Holes in beta-ZrI₂ was studied in HSE06 with spin–orbit coupling, where its thermopower S with 1e+18 carriers/cm³ at 300 K equals 524 uV/K, its thermopower S with 1e+19 carriers/cm³ at 300 K equals 328 uV/K, its thermopower S with 1e+20 carriers/cm³ at 300 K equals 155 uV/K and its thermopower S with 1e+21 carriers/cm³ at 300 K equals 66 uV/K.
Within r²SCAN with spin–orbit coupling, electrons in α-GeSe (space group Pnma) (remark: The undoped crystal's own electrons and holes change the coefficient by 10 μV/K or more up to 10¹⁸ per cm³ at 900 K, and the second set's often at heavier doping and lower temperature too. Those values hang on the gap, and on giving electrons and holes the same relaxation time. r2SCAN usually makes a gap too narrow. HSE06 gives these bands a gap of 1.34 eV) is found to have a thermopower S with 1e+18 carriers/cm³ at 300 K of -441 uV/K, a thermopower S with 1e+19 carriers/cm³ at 300 K of -251 uV/K, a thermopower S with 1e+20 carriers/cm³ at 300 K of -129 uV/K and a thermopower S with 1e+21 carriers/cm³ at 300 K of -46 uV/K.
Electrons in Rb5InPb8 (space group R-3m) was studied in HSE06 with spin–orbit coupling, where its thermopower S with 1e+18 carriers/cm³ at 300 K equals -516 uV/K, its thermopower S with 1e+19 carriers/cm³ at 300 K equals -322 uV/K, its thermopower S with 1e+20 carriers/cm³ at 300 K equals -155 uV/K and its thermopower S with 1e+21 carriers/cm³ at 300 K equals -28 uV/K.
Electrons in cubic Al₆Ca₄O₁₃ (space group I4̄3m) was studied in HSE06 with spin–orbit coupling, where its thermopower S with 1e+18 carriers/cm³ at 300 K equals -398 uV/K, its thermopower S with 1e+19 carriers/cm³ at 300 K equals -208 uV/K and its thermopower S with 1e+20 carriers/cm³ at 300 K equals -66 uV/K.
Holes in Cd4TeSe3 (space group R3m) was studied in HSE06 with spin–orbit coupling, where its thermopower S with 1e+18 carriers/cm³ at 300 K equals 409 uV/K, its thermopower S with 1e+19 carriers/cm³ at 300 K equals 212 uV/K and its thermopower S with 1e+20 carriers/cm³ at 300 K equals 47 uV/K.
Electrons in rhombohedral SmNaTe₂ (space group R3̄m) was studied in hybrid DFT (HSE06), where its thermopower S with 1e+18 carriers/cm³ at 300 K equals -507 uV/K, its thermopower S with 1e+19 carriers/cm³ at 300 K equals -311 uV/K, its thermopower S with 1e+20 carriers/cm³ at 300 K equals -134 uV/K and its thermopower S with 1e+21 carriers/cm³ at 300 K equals -36 uV/K.
Within r²SCAN with spin–orbit coupling, electrons in orthorhombic CuGeON (space group Pmc2₁) is found to have a thermopower S with 1e+18 carriers/cm³ at 300 K of -412 uV/K, a thermopower S with 1e+19 carriers/cm³ at 300 K of -220 uV/K and a thermopower S with 1e+20 carriers/cm³ at 300 K of -72 uV/K.
Holes in scheelite-type ZnSrF₄ was studied in r²SCAN with spin–orbit coupling (remark: The holes are so heavy that they may hop rather than move in bands, which the calculation assumes), where its thermopower S with 1e+18 carriers/cm³ at 300 K equals 783 uV/K, its thermopower S with 1e+19 carriers/cm³ at 300 K equals 585 uV/K, its thermopower S with 1e+20 carriers/cm³ at 300 K equals 389 uV/K and its thermopower S with 1e+21 carriers/cm³ at 300 K equals 207 uV/K.
Holes in rhombohedral TbNaSe₂ (space group R3̄m) was studied in r²SCAN with spin–orbit coupling, where its thermopower S with 1e+18 carriers/cm³ at 300 K equals 463 uV/K, its thermopower S with 1e+19 carriers/cm³ at 300 K equals 273 uV/K, its thermopower S with 1e+20 carriers/cm³ at 300 K equals 136 uV/K and its thermopower S with 1e+21 carriers/cm³ at 300 K equals 46 uV/K.
Within r²SCAN with spin–orbit coupling, holes in cubic CrAg₃O₄F (space group P4̄3m) (remark: The undoped crystal's own electrons and holes change the coefficient by 10 μV/K or more up to 10¹⁸ per cm³ at 900 K, and the second set's often at heavier doping and lower temperature too. Those values hang on the gap, and on giving electrons and holes the same relaxation time. r2SCAN usually makes a gap too narrow. HSE06 gives these bands a gap of 2.45 eV) is found to have a thermopower S with 1e+18 carriers/cm³ at 300 K of 640 uV/K, a thermopower S with 1e+19 carriers/cm³ at 300 K of 442 uV/K, a thermopower S with 1e+20 carriers/cm³ at 300 K of 249 uV/K and a thermopower S with 1e+21 carriers/cm³ at 300 K of 90 uV/K.
Within r²SCAN with spin–orbit coupling, holes in Ag2HgSnSe2S2 (space group C2) (remark: The undoped crystal's own electrons and holes change the coefficient by 10 μV/K or more up to 10¹⁸ per cm³ at 300 K, up to 10¹⁹ at 600 K and up to 10²⁰ at 900 K, and the second set's often at heavier doping and lower temperature too. Those values, of which some even have their sign reversed, hang on the gap, and on giving electrons and holes the same relaxation time. r2SCAN usually makes a gap too narrow. HSE06 gives these bands a gap of 0.74 eV) is found to have a thermopower S with 1e+18 carriers/cm³ at 300 K of 497 uV/K, a thermopower S with 1e+19 carriers/cm³ at 300 K of 368 uV/K, a thermopower S with 1e+20 carriers/cm³ at 300 K of 188 uV/K and a thermopower S with 1e+21 carriers/cm³ at 300 K of 74 uV/K.
Within r²SCAN with spin–orbit coupling, holes in monoclinic SnAg₂SrSe₂S₂ (space group C2) (remark: The undoped crystal's own electrons and holes change the coefficient by 10 μV/K or more up to 10¹⁸ per cm³ at 600 K and up to 10¹⁹ at 900 K, and the second set's often at heavier doping and lower temperature too. Those values hang on the gap, and on giving electrons and holes the same relaxation time. r2SCAN usually makes a gap too narrow. HSE06 gives these bands a gap of 0.83 eV) is found to have a thermopower S with 1e+18 carriers/cm³ at 300 K of 387 uV/K, a thermopower S with 1e+19 carriers/cm³ at 300 K of 199 uV/K and a thermopower S with 1e+20 carriers/cm³ at 300 K of 63 uV/K.
Electrons in monoclinic In₃AsTeSe₂ (space group Cm) was studied in r²SCAN with spin–orbit coupling (remark: The undoped crystal's own electrons and holes change the coefficient by 10 μV/K or more up to 10¹⁸ per cm³ at 900 K, and the second set's often at heavier doping and lower temperature too. Those values hang on the gap, and on giving electrons and holes the same relaxation time. r2SCAN usually makes a gap too narrow. HSE06 gives these bands a gap of 1.10 eV), where its thermopower S with 1e+18 carriers/cm³ at 300 K equals -220 uV/K, its thermopower S with 1e+19 carriers/cm³ at 300 K equals -76 uV/K and its thermopower S with 1e+20 carriers/cm³ at 300 K equals -27 uV/K.
Within HSE06 with spin–orbit coupling, electrons in monoclinic InVO₈Se₂ (space group Pm) is found to have a thermopower S with 1e+18 carriers/cm³ at 300 K of -719 uV/K, a thermopower S with 1e+19 carriers/cm³ at 300 K of -521 uV/K, a thermopower S with 1e+20 carriers/cm³ at 300 K of -321 uV/K and a thermopower S with 1e+21 carriers/cm³ at 300 K of -109 uV/K.
Holes in Lu2O2(O2) (space group C2/m) was studied in r²SCAN with spin–orbit coupling, where its thermopower S with 1e+18 carriers/cm³ at 300 K equals 658 uV/K, its thermopower S with 1e+19 carriers/cm³ at 300 K equals 460 uV/K, its thermopower S with 1e+20 carriers/cm³ at 300 K equals 264 uV/K and its thermopower S with 1e+21 carriers/cm³ at 300 K equals 96 uV/K.
Within r²SCAN with spin–orbit coupling, electrons in TeSe (space group P1) (remark: The undoped crystal's own electrons and holes change the coefficient by 10 μV/K or more up to 10¹⁸ per cm³ at 600 K and up to 10¹⁹ at 900 K, and the second set's often at heavier doping and lower temperature too. Those values hang on the gap, and on giving electrons and holes the same relaxation time. r2SCAN usually makes a gap too narrow. HSE06 gives these bands a gap of 0.86 eV) is found to have a thermopower S with 1e+18 carriers/cm³ at 300 K of -313 uV/K, a thermopower S with 1e+19 carriers/cm³ at 300 K of -148 uV/K, a thermopower S with 1e+20 carriers/cm³ at 300 K of -74 uV/K and a thermopower S with 1e+21 carriers/cm³ at 300 K of -52 uV/K.
Within r²SCAN with spin–orbit coupling, holes in delafossite CuAlO2 (space group R-3m) is found to have a thermopower S with 1e+18 carriers/cm³ at 300 K of 833 uV/K, a thermopower S with 1e+19 carriers/cm³ at 300 K of 634 uV/K, a thermopower S with 1e+20 carriers/cm³ at 300 K of 436 uV/K and a thermopower S with 1e+21 carriers/cm³ at 300 K of 238 uV/K.
Within HSE06 with spin–orbit coupling, electrons in monoclinic P₂Te₂O₉ (space group Cc) (remark: The electrons are so heavy that they may hop rather than move in bands, which the calculation assumes) is found to have a thermopower S with 1e+18 carriers/cm³ at 300 K of -689 uV/K, a thermopower S with 1e+19 carriers/cm³ at 300 K of -490 uV/K, a thermopower S with 1e+20 carriers/cm³ at 300 K of -294 uV/K and a thermopower S with 1e+21 carriers/cm³ at 300 K of -113 uV/K.
Holes in RbInW2O8 (space group P-3m1) was studied in HSE06 with spin–orbit coupling, where its thermopower S with 1e+18 carriers/cm³ at 300 K equals 764 uV/K, its thermopower S with 1e+19 carriers/cm³ at 300 K equals 565 uV/K, its thermopower S with 1e+20 carriers/cm³ at 300 K equals 367 uV/K and its thermopower S with 1e+21 carriers/cm³ at 300 K equals 172 uV/K.
Within r²SCAN with spin–orbit coupling, electrons in tetragonal Hg₂SeS (space group I4̄2d) (remark: The undoped crystal's own electrons and holes change the coefficient by 10 μV/K or more up to 10¹⁸ per cm³ at 300 K, up to 10¹⁹ at 600 K and up to 10¹⁹ at 900 K, and the second set's often at heavier doping and lower temperature too. Those values hang on the gap, and on giving electrons and holes the same relaxation time. r2SCAN can close a real gap. HSE06 gives these bands a gap of 0.01 eV) is found to have a thermopower S with 1e+18 carriers/cm³ at 300 K of -61 uV/K and a thermopower S with 1e+19 carriers/cm³ at 300 K of -57 uV/K.
Electrons in rhombohedral Cd₄RbAs₃ (space group R3̄m) was studied in r²SCAN with spin–orbit coupling (remark: The undoped crystal's own electrons and holes change the coefficient by 10 μV/K or more up to 10¹⁹ per cm³ at 300 K, up to 10¹⁹ at 600 K and up to 10¹⁹ at 900 K, and the second set's often at heavier doping and lower temperature too. Those values hang on the gap, and on giving electrons and holes the same relaxation time. r2SCAN usually makes a gap too narrow), where its thermopower S with 1e+18 carriers/cm³ at 300 K equals -103 uV/K, its thermopower S with 1e+19 carriers/cm³ at 300 K equals -121 uV/K and its thermopower S with 1e+20 carriers/cm³ at 300 K equals -19 uV/K.
Within HSE06 with spin–orbit coupling, holes in orthorhombic Al₄CaBaO₈ (space group Imm2) (remark: The holes are so heavy that they may hop rather than move in bands, which the calculation assumes) is found to have a thermopower S with 1e+18 carriers/cm³ at 300 K of 753 uV/K, a thermopower S with 1e+19 carriers/cm³ at 300 K of 554 uV/K, a thermopower S with 1e+20 carriers/cm³ at 300 K of 356 uV/K and a thermopower S with 1e+21 carriers/cm³ at 300 K of 154 uV/K.
Within r²SCAN with spin–orbit coupling, holes in CaAgAlF6 (space group P-31c) (remark: The holes are so heavy that they may hop rather than move in bands, which the calculation assumes) is found to have a thermopower S with 1e+18 carriers/cm³ at 300 K of 813 uV/K, a thermopower S with 1e+19 carriers/cm³ at 300 K of 615 uV/K, a thermopower S with 1e+20 carriers/cm³ at 300 K of 416 uV/K and a thermopower S with 1e+21 carriers/cm³ at 300 K of 217 uV/K.
Within HSE06 with spin–orbit coupling, holes in hexagonal CsLiN₂H₄ (space group P6₂22) (remark: The holes are so heavy that they may hop rather than move in bands, which the calculation assumes) is found to have a thermopower S with 1e+18 carriers/cm³ at 300 K of 771 uV/K, a thermopower S with 1e+19 carriers/cm³ at 300 K of 573 uV/K, a thermopower S with 1e+20 carriers/cm³ at 300 K of 373 uV/K and a thermopower S with 1e+21 carriers/cm³ at 300 K of 166 uV/K.